Within r²SCAN+SOC, electrons in RhSbS4 [C2/m] (remark: The undoped crystal's own electrons and holes change the coefficient by 10 μV/K or more up to 10¹⁸ per cm³ at 900 K, and the second set's often at heavier doping and lower temperature too. Those values hang on the gap, and on giving electrons and holes the same relaxation time. r2SCAN usually makes a gap too narrow. HSE06 gives these bands a gap of 1.69 eV) is found to have an absolute Seebeck coefficient S(T = 600 K) at doping level N = 1e+18 cm⁻³ of -741 uV/K, an absolute Seebeck coefficient S(T = 600 K) at doping level N = 1e+19 cm⁻³ of -542 uV/K, an absolute Seebeck coefficient S(T = 600 K) at doping level N = 1e+20 cm⁻³ of -344 uV/K and an absolute Seebeck coefficient S(T = 600 K) at doping level N = 1e+21 cm⁻³ of -150 uV/K.

Within r²SCAN, CaAg(SeO3)2 [C2/c] is found to have a volume of 15.2 Å³ per atom.

Pd6MgTe2 [P-62m] was studied in r²SCAN, where its bulk modulus B equals 120 GPa.

The (010) surface of K2SrIn7 [Cmcm] (ending in K2Sr over 2 In) was studied in r²SCAN, where its surface energy equals 0.43 J m-2.

GaBN2 [P-6m2] (at 2 GPa) was studied in HSE06+D3, where its me* equals 0.60 m_e.

CuYSrS3 [Pnma] was studied in r²SCAN, where its energy above the ground-state hull equals 0.0 meV/atom, its atomization energy per atom equals 5.07 eV/atom and its mass density equals 4.26 g/cm³.

ZrPTe [P4/nmm] was studied in r²SCAN+rVV10, where its orbital-resolved DOS at EF for Zr 4d (eV⁻¹ per Zr atom) equals 0.44, its orbital-resolved DOS at EF for P 3p (eV⁻¹ per P atom) equals 0.10, its orbital-resolved DOS at EF for Te 5s (eV⁻¹ per Te atom) equals 0.004 and its orbital-resolved DOS at EF for Te 5p (eV⁻¹ per Te atom) equals 0.082.

Within r²SCAN+rVV10, C6H15Cl3N3P3 [P-1] is found to have a number of 2p electrons per carbon atom in filled states of 3.1, an occupied C 2p band centre relative to the VBM of -4.89 eV, a number of 1s electrons per hydrogen atom in filled states of 0.7, an occupied H 1s band centre relative to the VBM of -5.17 eV, a number of 3p electrons per phosphorus atom in filled states of 2.1 and an occupied P 3p band centre relative to the VBM of -3.75 eV.

Within r²SCAN, GdSeO3Cl [Pnma] is found to have a total magnetic moment per atom of 0.00 Bohr magnetons per atom.

Ti2NiO5 [Cmcm] was studied in r²SCAN+U, where its bulk modulus B equals 185 GPa.

Within r²SCAN, Al9Ir2La [I41/amd] is found to have a G of 61.7 GPa, a Young's modulus (Y) of 158 GPa, a Poisson ratio of 0.28, a mass density of 6.35 g/cm³, a bulk modulus of elasticity of 122 GPa and a universal elastic anisotropy index of 0.17.

Si on Al's site in La3BeAlS7 [P63] (in the growth that favours it most) was studied in r²SCAN with HSE06 band edges (remark: further charges may be stable), where its defect formation energy at mid-gap equals 1.29 eV.